DFT results

## RaNaSb (P-62m, no. 189)
r²SCAN+rVV10 shifted to the HSE06 gap results
static refractive index n(0): 2.95
electronic dielectric constant: 8.73
refractive index at 589 nm: 3.79
Δn(λ → ∞): 0.033
optical birefringence at 589 nm: 0.394
direct absorption onset at α = 1 μm⁻¹: 1.32 eV

## KYbW2O8 (C2/c)
r²SCAN shifted to the HSE06 gap results
static refractive index n(0): 1.91
electronic dielectric constant: 3.65
refractive index at 589 nm: 1.93
Δn(λ → ∞): 0.048
optical birefringence at 589 nm: 0.051
V_d: 57
lab value: refractive index = 2.021 (monoclinic, single crystal, at 633 nm, least principal value)

## Np(P2S6)2 (I41/a)
r²SCAN shifted to the HSE06 gap results
static refractive index n(0): 2.30
electronic dielectric constant: 5.30
refractive index at 589 nm: 2.49
Δn(λ → ∞): 0.226
optical birefringence at 589 nm: 0.306
direct absorption onset at α = 1 μm⁻¹: 2.28 eV

## NbSeCl3 (P2/c)
r²SCAN+rVV10 shifted to the HSE06 gap results
static refractive index n(0): 2.34
electronic dielectric constant: 5.49
refractive index at 589 nm: 2.59
Δn(λ → ∞): 0.301
optical birefringence at 589 nm: 0.468
direct absorption onset at α = 1 μm⁻¹: 2.17 eV

## MgMn3O(PO4)3 (P21/m)
r²SCAN+U shifted to the HSE06 gap results
static refractive index n(0): 1.85
electronic dielectric constant: 3.44
refractive index at 589 nm: 1.91
Δn(λ → ∞): 0.161
optical birefringence at 589 nm: 0.192
V_d: 17

## Sn3WP6O24 (R3, no. 146)
r²SCAN shifted to the HSE06 gap results
static refractive index n(0): 1.71
electronic dielectric constant: 2.91
refractive index at 589 nm: 1.74
Δn(λ → ∞): 0.003
optical birefringence at 589 nm: 0.004
V_d: 27

## PaCaNaS4 (Imma, no. 74)
r²SCAN+rVV10 shifted to the HSE06 gap results
static refractive index n(0): 2.18
electronic dielectric constant: 4.74
refractive index at 589 nm: 2.30
Δn(λ → ∞): 0.179
optical birefringence at 589 nm: 0.232
V_d: 12

## Y2SrBa3Sb2O12 (R3, no. 146)
r²SCAN shifted to the HSE06 gap results
static refractive index n(0): 1.92
electronic dielectric constant: 3.67
refractive index at 589 nm: 1.95
Δn(λ → ∞): 0.008
optical birefringence at 589 nm: 0.009
V_d: 47

## NiFrI3 (P6_3/mmc, no. 194)
r²SCAN+U+rVV10 shifted to the HSE06 gap results
static refractive index n(0): 2.09
electronic dielectric constant: 4.38
refractive index at 589 nm: 2.21
Δn(λ → ∞): 0.027
optical birefringence at 589 nm: 0.031
direct absorption onset at α = 1 μm⁻¹: 2.88 eV

## Be2BiRbCl8 (R-3, no. 148)
r²SCAN shifted to the HSE06 gap + SOC results
static refractive index n(0): 1.91
electronic dielectric constant: 3.64
refractive index at 589 nm: 1.98
Δn(λ → ∞): 0.022
optical birefringence at 589 nm: 0.032
V_d: 15

## RhAcSr3O6 (R-3c, no. 167)
r²SCAN shifted to the HSE06 gap results
static refractive index n(0): 2.06
electronic dielectric constant: 4.24
refractive index at 589 nm: 2.11
Δn(λ → ∞): 0.062
optical birefringence at 589 nm: 0.067
V_d: 27

## CrGaAsO6 (P4_2nm, no. 102)
r²SCAN+U shifted to the HSE06 gap results
static refractive index n(0): 2.35
electronic dielectric constant: 5.50
refractive index at 589 nm: 2.76
Δn(λ → ∞): 0.077
optical birefringence at 589 nm: 0.270
direct absorption onset at α = 1 μm⁻¹: 1.94 eV

## YLa2Cs3O6 (C2/m, no. 12)
r²SCAN shifted to the HSE06 gap results
static refractive index n(0): 1.91
electronic dielectric constant: 3.65
refractive index at 589 nm: 1.95
Δn(λ → ∞): 0.057
optical birefringence at 589 nm: 0.060
V_d: 36

## AcYO2Se (P4mm, no. 99)
r²SCAN shifted to the HSE06 gap results
static refractive index n(0): 2.10
electronic dielectric constant: 4.42
refractive index at 589 nm: 2.17
Δn(λ → ∞): 0.007
optical birefringence at 589 nm: 0.009
V_d: 23

## TaMg2Na3O6 (C2/m, no. 12)
r²SCAN shifted to the HSE06 gap results
static refractive index n(0): 1.79
electronic dielectric constant: 3.19
refractive index at 589 nm: 1.81
Δn(λ → ∞): 0.053
optical birefringence at 589 nm: 0.057
V_d: 41

## Ca2SiO3(OH)2 (Pbca)
r²SCAN shifted to the HSE06 gap results
static refractive index n(0): 1.62
electronic dielectric constant: 2.64
refractive index at 589 nm: 1.64
Δn(λ → ∞): 0.015
optical birefringence at 589 nm: 0.015
V_d: 65
lab value: refractive index = 1.614 (α-dicalcium silicate hydrate, orthorhombic, at 589 nm, least principal value); Ca2SiO3(OH)2 (hillebrandite, Cmc21): size of the birefringence = 0.007 (single crystal, at 589 nm)

## RbCdMnBr5 (C2/c)
r²SCAN+U+rVV10 shifted to the HSE06 gap results
static refractive index n(0): 1.83
electronic dielectric constant: 3.34
refractive index at 589 nm: 1.87
Δn(λ → ∞): 0.044
optical birefringence at 589 nm: 0.051
V_d: 24

## Sc2SmNa3Te6 (C2/m, no. 12)
r²SCAN+rVV10 shifted to the HSE06 gap results
static refractive index n(0): 2.72
electronic dielectric constant: 7.41
refractive index at 589 nm: 3.25
Δn(λ → ∞): 0.244
optical birefringence at 589 nm: 0.588
direct absorption onset at α = 1 μm⁻¹: 2.26 eV

## LiYNpS4 (Imma)
r²SCAN+rVV10 shifted to the HSE06 gap results
static refractive index n(0): 2.24
electronic dielectric constant: 5.01
refractive index at 589 nm: 2.35
Δn(λ → ∞): 0.095
optical birefringence at 589 nm: 0.131
direct absorption onset at α = 1 μm⁻¹: 2.92 eV

## PuIn2CsI6 (P1, no. 1)
r²SCAN+rVV10 shifted to the HSE06 gap results
static refractive index n(0): 2.09
electronic dielectric constant: 4.38
refractive index at 589 nm: 2.29
Δn(λ → ∞): 0.097
optical birefringence at 589 nm: 0.167
direct absorption onset at α = 1 μm⁻¹: 2.08 eV

## BaSiAs2 (C2/c)
r²SCAN+rVV10 shifted to the HSE06 gap results
static refractive index n(0): 3.01
electronic dielectric constant: 9.06
refractive index at 589 nm: 3.50
Δn(λ → ∞): 0.017
optical birefringence at 589 nm: 0.041
direct absorption onset at α = 1 μm⁻¹: 1.93 eV

## FeSrF6 (P-1, no. 2)
r²SCAN+U shifted to the HSE06 gap results
static refractive index n(0): 1.74
electronic dielectric constant: 3.01
refractive index at 589 nm: 1.91
Δn(λ → ∞): 0.178
optical birefringence at 589 nm: 0.323
direct absorption onset at α = 1 μm⁻¹: 2.15 eV

## CsCoCrF6 (C2/m)
r²SCAN+U shifted to the HSE06 gap results
static refractive index n(0): 1.54
electronic dielectric constant: 2.38
refractive index at 589 nm: 1.56
Δn(λ → ∞): 0.019
optical birefringence at 589 nm: 0.020
V_d: 50

## UIn2Cl4F2 (C2/m, no. 12)
r²SCAN+rVV10 shifted to the HSE06 gap results
static refractive index n(0): 1.90
electronic dielectric constant: 3.62
refractive index at 589 nm: 1.95
Δn(λ → ∞): 0.124
optical birefringence at 589 nm: 0.137
V_d: 29

## KRbSiTeS2 (C2/m, no. 12)
r²SCAN+rVV10 shifted to the HSE06 gap results
static refractive index n(0): 1.99
electronic dielectric constant: 3.96
refractive index at 589 nm: 2.07
Δn(λ → ∞): 0.197
optical birefringence at 589 nm: 0.248
V_d: 17

## Fr2PoBr4Cl2 (I4/mmm)
r²SCAN shifted to the HSE06 gap + SOC results
static refractive index n(0): 2.11
electronic dielectric constant: 4.46
refractive index at 589 nm: 2.33
Δn(λ → ∞): 0.153
optical birefringence at 589 nm: 0.279
direct absorption onset at α = 1 μm⁻¹: 2.71 eV

## RuTlK2Br6 (P-1, no. 2)
r²SCAN+rVV10 shifted to the HSE06 gap results
static refractive index n(0): 2.05
electronic dielectric constant: 4.21
refractive index at 589 nm: 2.18
Δn(λ → ∞): 0.066
optical birefringence at 589 nm: 0.322
direct absorption onset at α = 1 μm⁻¹: 1.98 eV

## SnAl5Ac3O14 (P321, no. 150)
r²SCAN shifted to the HSE06 gap results
static refractive index n(0): 1.79
electronic dielectric constant: 3.22
refractive index at 589 nm: 1.81
Δn(λ → ∞): 0.012
optical birefringence at 589 nm: 0.014
V_d: 56

## K6HBr5 (C2/m, no. 12)
r²SCAN+rVV10 shifted to the HSE06 gap results
static refractive index n(0): 1.61
electronic dielectric constant: 2.60
refractive index at 589 nm: 1.64
Δn(λ → ∞): 0.000
optical birefringence at 589 nm: 0.000
V_d: 32

## Tl2TeSe4 (C2/m, no. 12)
r²SCAN+rVV10 shifted to the HSE06 gap results
static refractive index n(0): 3.63
electronic dielectric constant: 13.2
refractive index at 589 nm: 4.12
Δn(λ → ∞): 0.406
optical birefringence at 589 nm: 1.165
direct absorption onset at α = 1 μm⁻¹: 1.00 eV

## C8H14CdCl2N6O2 (P-1, no. 2)
r²SCAN+rVV10 shifted to the HSE06 gap results
static refractive index n(0): 1.69
electronic dielectric constant: 2.87
refractive index at 589 nm: 1.72
Δn(λ → ∞): 0.149
optical birefringence at 589 nm: 0.161
V_d: 39

## PdP3O9 (P-1, no. 2)
r²SCAN shifted to the HSE06 gap results
static refractive index n(0): 1.72
electronic dielectric constant: 2.97
refractive index at 589 nm: 1.78
Δn(λ → ∞): 0.100
optical birefringence at 589 nm: 0.120
direct absorption onset at α = 1 μm⁻¹: 2.65 eV